Computed values

Crystal; Symmetry; System; Method; Remark; Result
Cs4KCuO2S; P4/mmm; -; r2SCAN+rVV10; -; "zz component of the O electric-field-gradient tensor in its principal axis system 6.04 ×10²¹ V/m²; asymmetry parameter η of the O EFG tensor 0.00; abs(CQ) for O 3.74 MHz; highest O NQR frequency 1.12 MHz; zz component of the S electric-field-gradient tensor in its principal axis system -1.77 ×10²¹ V/m²; asymmetry parameter η of the S EFG tensor 0.00"
MgO15V6; Cm, #8; (100) surface, top layer a half-occupied layer of O, then O and O; r2SCAN; -; E_vac − EF 7.16 eV
rock-salt rubidium hydride; -; -; r2SCAN+rVV10; -; "one-dimensional r.m.s. amplitude of vibration of rubidium atoms at 0 K 0.059 Å; one-dimensional r.m.s. amplitude of vibration of hydrogen atoms at 0 K 0.174 Å"
olivine dimagnesium silicate; -; -; r2SCAN; -; atomization energy per atom 5.86 eV/atom
V4Cr3Ni; Pmmm; -; r2SCAN; -; "V 3d PDOS per atom integrated over occupied states 3.9; centre of gravity of the occupied V 3d states with respect to the Fermi energy -1.73 eV; Cr 3d PDOS per atom integrated over occupied states 5.2; centre of gravity of the occupied Cr 3d states with respect to the Fermi energy -1.73 eV; Ni 3d PDOS per atom integrated over occupied states 8.7; centre of gravity of the occupied Ni 3d states with respect to the Fermi energy -2.72 eV"
Mo2S3; P21/m; -; r2SCAN; -; "pressure coefficient dω/dp of the highest optical phonon 1.9 cm-1/GPa; Grüneisen parameter of the highest-frequency mode 0.43; minimum mode Grüneisen parameter for frequencies at or above 50 cm-1 0.32; K 105 GPa"
ThNpO2Se2; Imma; -; TASK; doubtful; "near-Fermi-level density of states (DOS, window half-width ≈ 0.4 eV) 0.289 states/eV per atom; spin polarization around the Fermi energy 96.70 %"
Ag3Al2La; Cmmm, #65; -; r2SCAN; -; "shortest Ag–Al bond length 2.73 Å; shortest La–Ag bond length 3.16 Å"